Simulation summary

formula & symmetry & case & functional & result \\
\hline
sodium chromium chloride Na$_2$CrCl$_4$ & P2$_1$/c, no. 14 & - & r2SCAN+U & mean on-site force constant Φ$_{ii}$ of Na 29 N/m; mean on-site force constant Φ$_{ii}$ of Cr 127 N/m; mean on-site force constant Φ$_{ii}$ of Cl 62 N/m \\
calcium carbide CaC$_6$ & P6$_3$/mmc, no. 194 & - & DFT-r2SCAN & reflectance at a wavelength of 450 nm 59 %; reflectance at a wavelength of 550 nm 70 %; reflectance at a wavelength of 633 nm 67 %; reflectance at a wavelength of 650 nm 67 % \\
Na2TaNbSe4 & P-6m2 & - & DFT-r2SCAN & electron DOS mass m$_{de}$ 2.0 m0; effective density of states in the conduction band at 300 K 7.1e+19 per cm³; splitting between the lowest and second-lowest conduction bands 0.61 eV; effective mass of a hole (m*$_h$) 0.75 m0; m$_{dh}$* 0.78 m0; effective density of states in the valence band at 300 K 1.7e+19 per cm³ \\
Na4Y3US8 & R-3m, No. 166 & - & DFT-r2SCAN & nearest-neighbour bond length d(Y–S) 2.76 Å; nearest-neighbour bond length d(U–S) 2.81 Å; nearest-neighbour bond length d(Na–S) 2.89 Å \\
Ba2YNbO6 & Fm-3m & Nb 3d5/2 core level & DFT-HSE06 & binding energy E$_B$ (E$_{VBM}$ = 0) 203.04 eV \\
Zr5Si0.75Ir2.25 & P63/mcm & random alloy & DFT-r2SCAN & atomic volume 19 A^3/atom \\
Cu2InBS4 & I-4 & at 300 K & DFT-r2SCAN & phonon thermal conductivity in the a direction inside one 100 nm grain 2.5 W m⁻¹ K⁻¹; κ$_L$ along b in a single 100 nm grain 2.5 W m⁻¹ K⁻¹; lattice contribution to the thermal conductivity along c within one grain of size 100 nm 2.2 W m⁻¹ K⁻¹ \\
AgAuSn & I4mm & - & r2SCAN-L & calculated E$_g$ 0.0 eV \\